Compound & Space group & Functional & R2SCAN gap with the coupling [eV] \\
\hline
TlBS2 & R-3m & r2SCAN with spin–orbit coupling & 1.99 \\
AuNbF10 & P-1 & r2SCAN with spin–orbit coupling & 2.29 \\